rhombohedral TiMgN2 [R-3m] | PET-MAD-S 1.6 (machine-learned potential) | cell volume V (hexagonal axes) 118.2 Å³ | number of formula units Z 3
hexagonal tungsten mononitride [P63/mmc] | mBEEF | cell volume V (8 atoms) 79.08 Å³
Mg3ZnGe4O12 [C2] | DFT-PBEsol | cell volume V 438.9 Å³ | number of atoms in the cell 40
monoclinic MnNiK2Cl6 [P21/m] | r2SCAN+U+rVV10 | cell volume V (20 atoms) 460.0 Å³
tetragonal Au2BaO4 [I41/a] | DFT-r2SCAN | cell volume V 430.4 Å³ | number of formula units Z 4 | volume per atom 15.37 Å³
orthorhombic NbMo2TiTe8 [Pmm2] | r2SCAN+rVV10 | cell volume V (12 atoms) 316.8 Å³ | volume per atom 26.40 Å³
trigonal SnPbS2 [P3m1] | r2SCAN+rVV10 | cell volume V 125.3 Å³ | number of formula units Z 1
tetragonal Cd2RbAsS [I-4m2] | DFT-PBE | cell volume V (Z = 2) 329.9 Å³ | volume per atom 32.99 Å³
orthorhombic HfGeW2O10 [Pmm2] | PET-OMat-S (machine-learned potential) | cell volume V (Z = 1) 183.2 Å³ | volume per atom 13.09 Å³
TaSiC2 [P63mc] | PET-OMat-S (machine-learned potential) | cell volume V 99.53 Å³ | number of formula units Z 2
cubic Pd3CaB [Pm-3m] | DFT-r2SCAN | cell volume V (Z = 1) 77.95 Å³
tetragonal PbSnZnCdAs4 [I-4] | PET-MAD-S 1.6 (machine-learned potential) | cell volume V 439.7 Å³ | number of atoms in the cell 16